Calculated properties

Q: What does r2SCAN give for monoclinic La5B2N6 (C2/m, #12)?
A: The total magnetic moment per formula unit is 0.00 μB.

Task: estimate the r²SCAN+rVV10 result for monoclinic Sr2HgZn2(PO4)2(TeO3)2 (P2_1/c, #14).
Answer: total magnetic moment 0.00 μB/formula unit

Task: estimate the r²SCAN+rVV10 result for tetragonal Nb3S2 (I4/mmm, #139).
Answer: net moment per formula unit 0.00 μB

Task: estimate the r2SCAN result for rhombohedral TlAcSe2 (R-3m, #166).
Answer: total magnetic moment per formula unit 0.00 μB

Q: What does r2SCAN give for cubic MnFeCo2 (F-43m, #216)?
A: The total magnetic moment is 9.6 μB per formula unit.

Q: What does r²SCAN+rVV10 give for monoclinic Fe2TeO6 (P2_1, #4)?
A: The total magnetic moment per formula unit is 0.00 μB.

Q: What does PBEsol give for orthorhombic Ta4GaC2 (Cmcm, #63)?
A: The magnetic moment per formula unit is 0.00 μB.

Task: estimate the r2SCAN result for rhombohedral KGdS2 (R-3m, #166) (remark: other calculations of this phase find no net moment).
Answer: magnetic moment 7.0 μB per formula unit